DFT results

| Compound | Symmetry | Method | Remark | Result |
|---|---|---|---|---|
| YB2C2 | P4/mbm, #127 | r2SCAN | - | conventional cell volume 101.9 Å³; number of formula units Z 2 |
| TaHf3CN3 | Pmmm, #47 | HSE06 | - | conventional cell volume 91.89 Å³; number of atoms in the cell 8; volume per atom 11.49 Å³ |
| L12 TiCo3 | Pm-3m | LDA | doubtful | conventional cell volume 42.45 Å³; number of formula units Z 1; volume per atom 10.61 Å³ |
| D019 Ti3Ga | P63/mmc | MACE-MPA-0 (machine-learned potential) | - | conventional cell volume (Z = 2) 131.3 Å³; volume per atom 16.41 Å³ |
| Li2Ga5Se8 | P-4 | r²SCAN+rVV10 | - | conventional cell volume 366.3 Å³; number of formula units Z 1 |
| Co-Ni-Cu compound CoNiCu3 | Imm2, #44 | EAM (force field) | - | conventional cell volume 114.8 Å³; number of atoms in the cell 10; volume per atom 11.48 Å³ |
| Zn8Be8Ge15OsN32 | P-4, #81 | B3LYP | - | conventional cell volume (Z = 1) 676.5 Å³ |
| rutile SnO2 | P42/mnm, #136 | LDA | - | conventional cell volume 71.35 Å³; number of atoms in the cell 6 |
| B4As3P | P-43m, #215 | LAK | - | conventional cell volume (Z = 1) 107.8 Å³ |
| Ca-Y-Co compound CaY2Co | Pnma, #62 | r2SCAN | - | conventional cell volume 445.0 Å³; number of formula units Z 4 |
| Ir-Pd-Ga compound Ir2PdGa3 | P4/mmm, #123 | PBEsol | - | conventional cell volume (6 atoms) 83.94 Å³ |
| V3O2Te4 | C2/m, #12 | r2SCAN | - | conventional cell volume 455.4 Å³; number of atoms in the cell 18; volume per atom 25.30 Å³ |